Computed values

Formula & Symmetry & System & Theory & Formation energy of the defect with the Fermi level at mid-gap, under growth conditions that favour it [eV] \\
\hline
Ba4Pt2HfTiO12 & R-3m & K on Ba's site & the study of a defect (r2SCAN+rVV10, against HSE06's band edges, with one trapped carrier's self-interaction removed) & 0.09 \\